Computed values

When the sodium manganese fluoride Na$_{2}$MnF$_{5}$ in P2$_{1}$/c is calculated with r2SCAN+U, the electron density of states mass is 17 m_e, the effective density of conduction states at 300 K is 1.8e+21 per cm³, the distance to the next conduction band of its spin is 0.12 eV, the hole mass is 16 m_e, the hole density of states mass is 14 m_e and the effective density of valence states at 300 K is 1.3e+21 per cm³.
We ran r2SCAN+rVV10 on orthorhombic C5H8LiNO4 in P2_12_12_1 and found that its electron density of states mass is 9.5 m_e, its effective density of conduction states at 300 K is 7.4e+20 per cm³, its distance to the next conduction band is 0.00 eV, its hole mass is 4.9 m_e, its hole density of states mass is 5.1 m_e and its effective density of valence states at 300 K is 2.9e+20 per cm³.
When the rubidium terbium selenide RbTbSe$_{2}$ in R$\bar{3}$m is calculated with r2SCAN+rVV10, the electron density of states mass is 1.3 m_e, the effective density of conduction states at 300 K is 3.8e+19 per cm³, the distance to the next conduction band is 2.41 eV, the hole mass is 0.70 m_e, the hole density of states mass is 1.4 m_e and the effective density of valence states at 300 K is 4.3e+19 per cm³.
We ran r2SCAN+rVV10 on the magnesium gallium chloride MgGa$_{2}$Cl$_{8}$ in C2/c and found that its electron density of states mass is 0.57 m_e, its effective density of conduction states at 300 K is 1.1e+19 per cm³, its distance to the next conduction band is 0.56 eV, its hole mass is 6.4 m_e, its hole density of states mass is 8.7 m_e and its effective density of valence states at 300 K is 6.4e+20 per cm³.